DFT results

DFT (r2SCAN) predicts that Ba8 In2 Rh1 in C2/m has a states at the Fermi level of 0.69 per eV per atom. DFT (r2SCAN) gives Ag1 In5 Zr4 in P4/mmm a states at the Fermi level of 0.53 per eV per atom.